Calculations on Ba2IrZnO6 (Fm-3m) with DFT-HSE06 yield a maximum local spin moment of 1.619 μB.

With WC, we obtain for a Ta_Al center in rhombohedral LaAlO3 (R-3c) (1 in 8) (remark: doubtful: differences from other cells or methods may come from unequal k-meshes, smearings or other settings) a maximum local spin moment of 0.897 μB.

With N12-SX, we obtain for Na3NiO2 (P42/mnm) a maximum local spin moment of 0.872 μB.

With rVV10, we obtain for VBr2 (P-3m1) (remark: not the ground state) a maximum local spin moment of 2.686 μB.

Calculations on MgCuZn4O6 (P3) with DFT-HSE06 yield a maximum local spin moment of 0.791 μB.

With LDA+U, we obtain for a free-standing 2D crystal of DySI (Pmmn) (1 layer) (remark: not the ground state) a maximum local spin moment of 4.934 μB.

With rVV10, we obtain for MnNiGe (P63/mmc) (spins up-down-up-down) a maximum local spin moment of 2.892 μB and a ΔE vs. the calculation with initially parallel spins of 84.71 meV per Mn atom.

Calculations on Rb2NiBr5 (I4mm) (on the lattice of Cs2NiBr5) with PBE0 yield a maximum local spin moment of 1.019 μB.

Calculations on LiRuO3 (P21/c) with DFT-HSE06 (remark: doubtful) yield a maximum local spin moment of 0.608 μB.

With DFT-PBEsol, we obtain for Ti8CoPd3 (P4/mmm) (+3% biaxial strain in the (110) plane, other dimensions held) (remark: doubtful) a maximum local spin moment of 0.674 μB.

Calculations on KGdSSe (R3m) with DFT (LDA) yield a maximum local spin moment of 6.908 μB.

Calculations on ZrMoO4 (110) (I41/amd) (5.3 Å film) with DFT-r2SCAN yield a maximum local spin moment of 1.431 μB.